First-principles data

Ge3N4 in I-43d, (110) surface by r²SCAN → surface energy 1.95 J/m²
zinc blende gallium arsenide in F-43m, substitutional In on the Ga site (In_{Ga}), growth conditions most conducive to defect formation by r²SCAN with HSE06 band edges → formation energy with Fermi level at valence band top (charge 0) 0.19 eV